First-principles data

We ran r²SCANh on rhombohedral Tl₂CaTe₂ (space group R3̄m) and found that its cell volume (hexagonal axes) is 530.1 Å³ and its number of formula units Z is 3.
When CuTaS2 (space group P63mc) is calculated with r2SCAN meta-GGA, the cell volume is 129.5 Å³ and the number of formula units Z is 2.
When monoclinic Mg₆STe₃Se₂ (space group C2/m) is calculated with r2SCAN meta-GGA, the cell volume is 549.8 Å³ and the number of atoms in the cell is 24.
When trigonal La₃FeAl₂O₉ (space group P3̄m1) is calculated with CHGNet 0.3.0 (machine-learned potential), the cell volume is 171.9 Å³ and the number of atoms in the cell is 15.
We ran DFT (PBEsol) on monoclinic GeO₂ (space group C2/m) and found that its cell volume (72 atoms) is 1546 Å³.
We ran DFT (PBEsol) on monoclinic Y₂HfAs₃ (space group C2/m) and found that its cell volume (12 atoms) is 263.9 Å³.
When rhombohedral Mg₃Rh₂Ga₂ (space group R3̄m) is calculated with r2SCAN meta-GGA, the cell volume (hexagonal axes, 21 atoms) is 342.7 Å³.
We ran r²SCAN+rVV10 on LiNbO3-type PbZnO₃ and found that its cell volume (hexagonal axes) is 362.4 Å³, its number of atoms in the cell is 30 and its volume per atom is 12.08 Å³.
We ran r2SCAN meta-GGA on Al8C3N4 (space group R-3m) and found that its cell volume (hexagonal axes, Z = 3) is 495.0 Å³ and its volume per atom is 11.00 Å³.
When TiNb2Sn (space group Ama2) is calculated with r2SCAN meta-GGA, the cell volume is 294.4 Å³ and the number of formula units Z is 4.
We ran DFT (PBE) on orthorhombic Tb₂Ni₃Sn₉ (space group Cmcm) and found that its cell volume is 1264 Å³ and its number of formula units Z is 4.
We ran r2SCAN meta-GGA on tetragonal Nb₂Rh₂InSb (space group I4̄2d) and found that its cell volume is 468.5 Å³ and its number of atoms in the cell is 24.
When Sc3CrC4 (space group Immm) is calculated with r2SCAN meta-GGA, the cell volume (Z = 2) is 184.6 Å³.
We ran r2SCAN meta-GGA on tetragonal ordered BeTe₀.₆Se₀.₄ (space group I4̄m2) and found that its cell volume (20 atoms) is 407.6 Å³.
When monoclinic ordered TiS₀.₅Se₁.₅ (space group C2/m) is calculated with rVV10, the cell volume (24 atoms) is 524.5 Å³ and the volume per atom is 21.85 Å³.
When orthorhombic YMgGe (space group Cmcm) is calculated with MACE-MPA-0 (machine-learned potential), the cell volume is 270.2 Å³ and the number of atoms in the cell is 12.
When rhombohedral SrPdH₂ (space group R3̄m) is calculated with r2SCAN meta-GGA, the cell volume (hexagonal axes, Z = 3) is 207.1 Å³.
When monoclinic CsLaTh₂O₆ (space group P2₁/m) is calculated with HSE06 hybrid DFT, the cell volume is 347.8 Å³ and the number of formula units Z is 2.
When orthorhombic Hf₃TaC₂N₂ (space group Cmmm) is calculated with r2SCAN meta-GGA, the cell volume is 187.3 Å³ and the number of formula units Z is 2.
When ScNb3O6 (space group R-3) is calculated with r2SCAN meta-GGA, the cell volume (hexagonal axes, Z = 6) is 819.6 Å³ and the volume per atom is 13.66 Å³.
When trigonal Sn₁₁C (space group P3m1) is calculated with r²SCAN+SOC, the cell volume (Z = 1) is 385.0 Å³.
We ran r2SCAN meta-GGA on K4H2O2BrCl (space group Pm) and found that its cell volume is 219.7 Å³ and its number of atoms in the cell is 10.
When rhombohedral NaBiO₃ (space group R3c) is calculated with DFT (PBE), the cell volume (hexagonal axes, Z = 6) is 416.4 Å³.
When monoclinic ordered Cd₀.₅Hg₀.₅Te₀.₅Se₀.₅ (space group Cm) is calculated with DFT-LDA, the cell volume (16 atoms) is 489.2 Å³ and the volume per atom is 30.58 Å³.